At the r2SCAN level, CsRuCuAs2 in I-4m2, tetragonal shows a transport spin polarisation Pt (negative for minority spin) of 0.0 %, a minimum plasma energy ħω_p over all directions of 0.63 eV, a highest Drude plasma frequency along any direction of 4.51 eV, a ρ × λ of 19.5 10⁻¹⁶ Ω m², a best-axis ρλ product of 13.1 10⁻¹⁶ Ω m² and a (ρλ)_max (worst axis) of 687.2 10⁻¹⁶ Ω m².

According to r2SCAN, Ag3O in P6322, hexagonal has a transport spin polarisation Pt (negative for minority spin) of 0.0 %.